Calculated properties

Crystal, Symmetry, Functional, Result
AlScGa2O6, "R3, no. 146", HSE06, "cell volume V (hexagonal axes, 30 atoms) 296.5 Å³"
Tl3TeBr, "C2/m, no. 12", r²SCAN+rVV10, cell volume V (20 atoms) 708.3 Å³
TiBa3O5, "I4/mcm, no. 140", SevenNet-l3i5 (machine-learned potential), cell volume V (Z = 4) 663.1 Å³; volume per atom 18.42 Å³
Pb2RuMnGd, "I-4m2, no. 119", PET-OMat-S (machine-learned potential), cell volume V 230.0 Å³; number of formula units Z 2
Tl3Pd2NiY3, "P-62m, no. 189", r2SCAN, cell volume V 193.4 Å³; number of atoms in the cell 9; volume per atom 21.49 Å³
BaPbBr, R-3m, PBEsol, "cell volume V (hexagonal axes, 18 atoms) 657.7 Å³"
Cd4P2I3, "Pbca, no. 61", vdW-DF-cx, cell volume V (Z = 8) 2044 Å³
TiHfGe, "R3m, no. 160", PET-OMat-S (machine-learned potential), cell volume V (hexagonal axes) 179.9 Å³; number of formula units Z 3